Calculated properties

Compound, Space group, System, Functional, Remark, Result, observed
ZnCd2HgS4, I-42m, -, DFT-PBEsol, -, photon energy at which the absorption coefficient reaches 10 μm⁻¹ 2.390 eV; power reflection coefficient at 589 nm 24.22 %; real refractive index (589 nm) 2.884; k at 589 nm 0.373; real refractive index (193 nm) 2.043; k at 193 nm 1.789, -
Ga5Sb3As2, C2, -, DFT-r2SCAN, -, photon energy at which the absorption coefficient reaches 10 μm⁻¹ 1.770 eV; power reflection coefficient at 589 nm 46.20 %; real refractive index (589 nm) 4.531; k at 589 nm 1.759; real refractive index (193 nm) 0.956; k at 193 nm 2.492, -
InWN3, Pmc2_1, ε_biax = +2% in the (001) plane, DFT-HSE06, -, photon energy at which the absorption coefficient reaches 10 μm⁻¹ 2.525 eV; power reflection coefficient at 589 nm 35.51 %; real refractive index (589 nm) 3.947; k at 589 nm 0.098; real refractive index (193 nm) 2.057; k at 193 nm 1.802, -
Ba2TiGeO6, P4/mmm, constrained to the Ba2ZrGeO6 lattice, GW (G0W0@HSE06), -, photon energy at which the absorption coefficient reaches 10 μm⁻¹ 4.481 eV; power reflection coefficient at 589 nm 14.30 %; real refractive index (589 nm) 2.217; k at 589 nm 0.000; real refractive index (193 nm) 1.889; k at 193 nm 0.920, -
TiZr2S5Se, Cm, -, HSE06+D3(BJ), -, photon energy at which the absorption coefficient reaches 10 μm⁻¹ 1.897 eV; power reflection coefficient at 589 nm 37.02 %; real refractive index (589 nm) 3.906; k at 589 nm 0.862; real refractive index (193 nm) 2.242; k at 193 nm 1.790, -
stannite-type CZGeS, -, uniaxial [001] strain of +2%, DFT-r2SCAN, -, photon energy at which the absorption coefficient reaches 10 μm⁻¹ 1.893 eV; power reflection coefficient at 589 nm 26.62 %; real refractive index (589 nm) 3.005; k at 589 nm 0.584; real refractive index (193 nm) 2.502; k at 193 nm 1.533, "unstrained Cu2ZnGeS4 (phase not stated): refractive index = 2.65 (at 886 nm, at photon energy 1.4 eV)"
MoSiGe, P3212, -, optB86b-vdW, -, photon energy at which the absorption coefficient reaches 10 μm⁻¹ 0.959 eV; power reflection coefficient at 589 nm 53.66 %; real refractive index (193 nm) 1.963; k at 193 nm 3.769, -
Ca2Ga2O5, Ima2, uniaxial [010] strain of -1.2%, DFT-HSE06, -, photon energy at which the absorption coefficient reaches 10 μm⁻¹ 5.551 eV; power reflection coefficient at 589 nm 8.837 %; real refractive index (589 nm) 1.846; k at 589 nm 0.000; real refractive index (193 nm) 2.142; k at 193 nm 0.253, -
ScBiO4, Cmmm, -0.5% biaxial strain in the (010) plane, DFT-PBEsol, -, photon energy at which the absorption coefficient reaches 10 μm⁻¹ 2.253 eV; power reflection coefficient at 589 nm 21.09 %; real refractive index (589 nm) 2.621; k at 589 nm 0.418; real refractive index (193 nm) 2.218; k at 193 nm 1.420, -
chalcopyrite magnesium silicon arsenide, -, under +2.25% shear between [100] and [001], TASK, -, photon energy at which the absorption coefficient reaches 10 μm⁻¹ 3.320 eV; power reflection coefficient at 589 nm 23.75 %; real refractive index (589 nm) 2.901; k at 589 nm 0.000; real refractive index (193 nm) 1.900; k at 193 nm 2.460, -
Ag2HfSeO6, R3, -, DFT-PBEsol, -, photon energy at which the absorption coefficient reaches 10 μm⁻¹ 1.531 eV; power reflection coefficient at 589 nm 20.66 %; real refractive index (589 nm) 2.234; k at 589 nm 0.897; real refractive index (193 nm) 2.162; k at 193 nm 0.859, -
CdPbHg6Se8, Pm, -, DFT-r2SCAN, -, photon energy at which the absorption coefficient reaches 10 μm⁻¹ 1.706 eV; power reflection coefficient at 589 nm 29.27 %; real refractive index (589 nm) 3.108; k at 589 nm 0.837; real refractive index (193 nm) 2.048; k at 193 nm 1.686, -
zinc-blende magnesium selenide, F-43m, -, DFT-r2SCAN, -, photon energy at which the absorption coefficient reaches 10 μm⁻¹ 4.530 eV; power reflection coefficient at 589 nm 14.14 %; real refractive index (589 nm) 2.206; k at 589 nm 0.000; real refractive index (193 nm) 1.938; k at 193 nm 1.802, MgSe (phase not stated): refractive index = 2.42 (at 589 nm)
magnesium monoxide, R3m, -, DFT-PBEsol, -, photon energy at which the absorption coefficient reaches 10 μm⁻¹ 4.245 eV; power reflection coefficient at 589 nm 8.130 %; real refractive index (589 nm) 1.798; k at 589 nm 0.000; real refractive index (193 nm) 1.980; k at 193 nm 0.400, "MgO (periclase, Fm-3m): refractive index = 1.735 (at 589 nm)"
2H-tungsten(IV) telluride, P6_3/mmc, uniaxial [11-20] strain of -1.5%, MN12-SX, doubtful, photon energy at which the absorption coefficient reaches 10 μm⁻¹ 1.706 eV, -
Mg3Al2P4, C2/c, at 6 GPa, DFT-PBEsol, -, photon energy at which the absorption coefficient reaches 10 μm⁻¹ 2.525 eV; power reflection coefficient at 589 nm 35.62 %; real refractive index (589 nm) 3.955; k at 589 nm 0.139; real refractive index (193 nm) 1.191; k at 193 nm 2.833, -
In3Al3P5Sb, P3m1, -, LAK, -, photon energy at which the absorption coefficient reaches 10 μm⁻¹ 2.982 eV; power reflection coefficient at 589 nm 27.86 %; real refractive index (589 nm) 3.234; k at 589 nm 0.078; real refractive index (193 nm) 1.585; k at 193 nm 2.681, -
ditantalum pentoxide, C2/m, -, TPSSh, -, photon energy at which the absorption coefficient reaches 10 μm⁻¹ 4.833 eV; power reflection coefficient at 589 nm 10.23 %; real refractive index (589 nm) 1.940; k at 589 nm 0.000; real refractive index (193 nm) 2.233; k at 193 nm 0.621, "Ta2O5 (phase not stated): refractive index = 2.24 (single crystal, at 514.5 nm)"
K6OS2, P-3m1, -, CAM-B3LYP, -, photon energy at which the absorption coefficient reaches 10 μm⁻¹ 6.628 eV; power reflection coefficient at 589 nm 6.021 %; real refractive index (589 nm) 1.650; k at 589 nm 0.000; real refractive index (193 nm) 2.005; k at 193 nm 0.096, -
Rb2ZrClBr5, I4mm, -, SCAN+rVV10, -, photon energy at which the absorption coefficient reaches 10 μm⁻¹ 3.396 eV; power reflection coefficient at 589 nm 12.01 %; real refractive index (589 nm) 2.061; k at 589 nm 0.000; real refractive index (193 nm) 2.013; k at 193 nm 0.737, -
YScC3N6, Cm, -, DFT-PBEsol, -, photon energy at which the absorption coefficient reaches 10 μm⁻¹ 3.113 eV; power reflection coefficient at 589 nm 21.08 %; real refractive index (589 nm) 2.698; k at 589 nm 0.011; real refractive index (193 nm) 2.022; k at 193 nm 1.409, -
CsInSe, P4/nmm, -, DFT-r2SCAN, -, photon energy at which the absorption coefficient reaches 10 μm⁻¹ 2.278 eV; power reflection coefficient at 589 nm 26.97 %; real refractive index (589 nm) 3.093; k at 589 nm 0.433; real refractive index (193 nm) 1.192; k at 193 nm 1.091, -
Cu2CdSiSe2Te2, C2, constrained to the Cu2CdSiS2Te2 lattice, DFT-r2SCAN, -, photon energy at which the absorption coefficient reaches 10 μm⁻¹ 2.081 eV; power reflection coefficient at 589 nm 33.29 %; real refractive index (589 nm) 3.654; k at 589 nm 0.501; real refractive index (193 nm) 2.070; k at 193 nm 2.046, -
Bi2LaInO6, R3, -, r²SCAN+rVV10, -, photon energy at which the absorption coefficient reaches 10 μm⁻¹ 3.670 eV; power reflection coefficient at 589 nm 16.84 %; real refractive index (589 nm) 2.392; k at 589 nm 0.000; real refractive index (193 nm) 2.111; k at 193 nm 1.335, -